First-principles data

When Sr$_2$Nb$_2$O$_7$ (strontium niobium oxide) (No. 12) is calculated with GGA-PBEsol, the unit-cell volume (Z = 2) is 387.5 Å³. We ran r²SCAN on Ba$_2$PtAu intermetallic (No. 38) and found that its unit-cell volume is 252.0 Å³, its number of atoms in the cell is 8 and its volume per atom is 31.50 Å³.